Computed values

## delafossite CuInO₂
SOGGA results
calculated lowest direct band-gap energy E_dir: 0.696 eV

## SrZrO3 (space group Imma)
hybrid DFT (HSE06) results
calculated lowest direct band-gap energy E_dir: 5.308 eV

## Cd3Zn2S2Se3 (space group R3m), (11-20) surface, 6.1 Å film
optPBE-vdW results
calculated lowest direct band-gap energy E_dir: 1.641 eV

## O3 Sc2 (space group Pbca, orthorhombic), +3.6% (100) biaxial strain, out-of-plane dimension fixed
DFT (r2SCAN) results
calculated lowest direct band-gap energy E_dir: 4.391 eV
expt.: unstrained O3 Sc2 (Ia-3): band gap 5.7 eV

## Au1 S2 Sc1 (space group P3m1, trigonal)
vdW-DF3-opt1 results
calculated lowest direct band-gap energy E_dir: 1.127 eV

## Br6 Mo1 (space group R3̄, rhombohedral), external pressure of 4 GPa
hybrid DFT (HSE06) results
calculated lowest direct band-gap energy E_dir: 0.431 eV

## Br2 C1 Se4 (space group Pna2₁, orthorhombic)
rVV10 results
calculated lowest direct band-gap energy E_dir: 1.124 eV

## Cl3F (space group Cmc21), at 8 GPa
HSE06+D3 results
calculated lowest direct band-gap energy E_dir: 4.168 eV

## Au1 Br1 Cl1 I1 Na4 (space group P2/m, monoclinic), uniaxial [001] strain of -1.6%
hybrid DFT (HSE06) results
calculated lowest direct band-gap energy E_dir: 2.903 eV

## MgAl2GeO6 (space group P-3m1), -2.4% biaxial strain in the (0001) plane, other dimensions held
DFT (r2SCAN) results
calculated lowest direct band-gap energy E_dir: 1.170 eV

## Br1 Cl2 Cs1 (space group R3̄m, rhombohedral)
HISS results
calculated lowest direct band-gap energy E_dir: 4.803 eV
hole effective mass m_h* harmonically averaged over directions: 2.497 mₑ
G_Hill: 5.24 GPa
Hill Young's modulus E_H: 13.43 GPa
C11: 17.22 GPa
C12: 7.37 GPa

## Al2 As2 Ca1 (space group R3̄m, rhombohedral)
hybrid DFT (HSE06) results
calculated lowest direct band-gap energy E_dir: 1.595 eV

## Br1 In1 S1 (space group P3m1, trigonal)
r2SCAN+D3(BJ) results
calculated lowest direct band-gap energy E_dir: 2.782 eV

## Bi2 Ca1 O6 Ti1 (space group R3, rhombohedral)
GW (G0W0 from HSE06) results
calculated lowest direct band-gap energy E_dir: 4.334 eV
median optical transition energy: 7.295 eV

## B2 N3 Sc1 (space group P6₃/m, hexagonal), same cell size and shape as AlB₂N₃
GW (G0W0 from r2SCAN) results
calculated lowest direct band-gap energy E_dir: 3.262 eV

## As1 Ga1 S1 Se3 (space group P1, triclinic)
hybrid DFT (HSE06) results
calculated lowest direct band-gap energy E_dir: 2.425 eV